{"formula": "BiGaTeO6", "sg": "P312", "case": "vacant Ga site (VGa)", "xc": "HSE06", "remark": "further charges may be stable", "transition level above valence band (+1/0) [eV]": 0.30, "transition level below conduction band (+1/0) [eV]": 3.29, "transition level above valence band (0/-3) [eV]": 0.66, "transition level below conduction band (0/-3) [eV]": 2.93}
{"formula": "Li5La5Si4N12", "sg": "P-4b2", "case": "Cr-for-Li substitution (CrLi), 2c site (0, 0.5, 0)", "xc": "HSE06", "transition level above valence band (+3/+2) [eV]": 0.88, "transition level below conduction band (+3/+2) [eV]": 2.66, "transition level above valence band (+2/+1) [eV]": 1.57, "transition level below conduction band (+2/+1) [eV]": 1.97, "transition level above valence band (+1/0) [eV]": 2.40, "transition level below conduction band (+1/0) [eV]": 1.14}
{"formula": "Y2TeSe2", "sg": "Immm", "case": "N-for-Se substitution (NSe)", "xc": "r²SCAN+rVV10 with HSE06 band edges", "remark": "further charges may be stable", "transition level above valence band (0/-1) [eV]": 0.35, "transition level below conduction band (0/-1) [eV]": 1.78}
{"formula": "K2NiF4-type Ca2SiO4", "sg": "I4/mmm", "case": "Si vacancy", "xc": "r²SCAN with HSE06 band edges", "transition level above valence band (-3/-4) [eV]": 2.58, "transition level below conduction band (-3/-4) [eV]": 3.54}
{"formula": "Tm4O4(BO3)Cl", "sg": "P21/c", "case": "S on Cl's site", "xc": "HSE06", "remark": "further charges may be stable; 4f levels left out", "transition level above valence band (+3/+1) [eV]": 1.14, "transition level below conduction band (+3/+1) [eV]": 5.39, "transition level above valence band (+1/0) [eV]": 1.91, "transition level below conduction band (+1/0) [eV]": 4.62, "transition level above valence band (0/-1) [eV]": 2.04, "transition level below conduction band (0/-1) [eV]": 4.49}
{"formula": "Rb2WO4", "sg": "C2/m", "case": "F on O's site, site 4i at 0.41 0 0.65", "xc": "HSE06", "transition level above valence band (+1/0) [eV]": 3.97, "transition level below conduction band (+1/0) [eV]": 2.21, "transition level above valence band (0/-1) [eV]": 5.27, "transition level below conduction band (0/-1) [eV]": 0.90}
{"formula": "AgIn2AsS2", "sg": "I-4m2", "case": "vacant As site (VAs)", "xc": "r²SCAN+rVV10 with HSE06 band edges", "remark": "further charges may be stable", "transition level above valence band (+1/-1) [eV]": 0.41, "transition level below conduction band (+1/-1) [eV]": 0.39}
{"formula": "Na3BP2", "sg": "P2_1/c", "case": "C-for-P substitution (CP), on the 4e position, fractional coordinates 0.45, 0.06, 0.73", "xc": "r²SCAN with HSE06 band edges", "remark": "further charges may be stable", "transition level above valence band (0/-1) [eV]": 1.14, "transition level below conduction band (0/-1) [eV]": 1.47}
{"formula": "HfS3", "sg": "P2_1/m", "case": "Cl-for-S substitution (ClS), on the 2e position, fractional coordinates 0.74, 0.25, 0.45", "xc": "r²SCAN+rVV10 with HSE06 band edges", "remark": "further charges may be stable", "transition level above valence band (+1/0) [eV]": 1.87, "transition level below conduction band (+1/0) [eV]": 0.10}
{"formula": "rhombohedral LaAlO3", "case": "N-for-O substitution (NO)", "xc": "r²SCAN with HSE06 band edges", "remark": "further charges may be stable", "transition level above valence band (+1/0) [eV]": 1.41, "transition level below conduction band (+1/0) [eV]": 3.91, "transition level above valence band (0/-1) [eV]": 2.04, "transition level below conduction band (0/-1) [eV]": 3.27}
{"formula": "rock-salt ScN", "case": "vacant Sc site (VSc)", "xc": "r²SCAN with HSE06 band edges", "remark": "further charges may be stable", "transition level above valence band (+3/-3) [eV]": 0.12, "transition level below conduction band (+3/-3) [eV]": 0.80}
{"formula": "In4AsP3", "sg": "P-43m", "case": "vacant In site (VIn)", "xc": "HSE06", "transition level above valence band (+3/+1) [eV]": 0.31, "transition level below conduction band (+3/+1) [eV]": 0.84}